Formula & Space group & Theory & Remark & Result \\
\hline
rock-salt InAs & Fm-3m, No. 225 & LDA & - & unit cell volume (Z = 4) 175.9 Å³; volume per atom 21.98 Å³ \\
TaRuFe2 & P4/mmm & LDA & doubtful & unit cell volume 49.71 Å³; number of atoms in the cell 4 \\
BaLiN & I4mm & AM05 & - & unit cell volume 114.6 Å³; number of formula units Z 2; volume per atom 19.10 Å³ \\
Mg2Cd3S4Se & R3m, No. 160 & PET-OMAD-S (machine-learned potential) & - & unit cell volume (hexagonal axes) 735.5 Å³; number of formula units Z 3; volume per atom 24.52 Å³ \\